| formula | symmetry | functional | DOS(E_F) [per eV per atom] |
|---|---|---|---|
| Ba2CuAl4Si3 | P-4m2 | r2SCAN meta-GGA | 0.27 |
| LaNi2Sb2 | C2/m | r2SCAN meta-GGA | 0.45 |
| FeRhPtCu | F-43m | r2SCAN meta-GGA | 0.27 |
| Ga4Pt2Ti3 | C2/m, monoclinic | r2SCAN meta-GGA | 0.35 |
| CeTiAsO2 | Cmcm | r2SCAN meta-GGA | 0.67 |
| Ga2Zn | I4/mmm, tetragonal | r2SCAN meta-GGA | 0.35 |
| Cs2K(CO3)2 | C2/m | r2SCAN meta-GGA | 0.80 |
| In2Au8Sb | P-1, triclinic | r2SCAN meta-GGA | 0.30 |
| BaPdAlSi2 | I-4m2 | r2SCAN meta-GGA | 0.27 |
| Mg3RuRh2In3 | P-62m | r2SCAN meta-GGA | 0.38 |
| Cu5Pd2Fe | Pbam, orthorhombic | r2SCAN meta-GGA | 0.44 |
| Hf3MgP4 | P2/c, monoclinic | r2SCAN meta-GGA | 0.32 |
| In2Ni9Mo | P4/mmm, tetragonal | r2SCAN meta-GGA | 0.34 |
| Zn2MgSr2 | C2/c, monoclinic | r2SCAN meta-GGA | 0.80 |
| Al2Zn3Sr | Cmcm, orthorhombic | r2SCAN meta-GGA | 0.23 |
| AuPd6Co | P4/mmm, tetragonal | r2SCAN meta-GGA | 0.99 |
| Ni14WGe | P4/mmm, tetragonal | r2SCAN meta-GGA | 1.13 |
| LiPu2Cl8 | C2/m | r²SCAN+rVV10 | 0.51 |
| HfCrC | P-62m | r2SCAN meta-GGA | 0.27 |
| Zn2Pt2LaSr | P-3m1, trigonal | r2SCAN meta-GGA | 0.72 |
| Zn2Ca3Ba2 | Cmmm, orthorhombic | r2SCAN meta-GGA | 0.99 |
| BaCuMnSe3 | Cmcm | r2SCAN meta-GGA | 0.49 |
| Ir8ScY3 | R3m, rhombohedral | r2SCAN meta-GGA | 0.54 |
| Zn2AuRh | I4/mmm, tetragonal | r2SCAN meta-GGA | 0.22 |